{"formula": "VAlCa2O6", "sg": "#14", "xc": "r²SCAN+U", "density [g/cm³]": 4.11, "energy above competing phases [meV/atom]": 43}
{"formula": "Y2Se3", "sg": "Pnma", "measured": "Y2Se3 (Fddd): density 5.13 g/cm³", "xc": "r²SCAN+rVV10", "density [g/cm³]": 5.66, "energy above competing phases [meV/atom]": -67, "cohesive energy [eV/atom]": 5.55}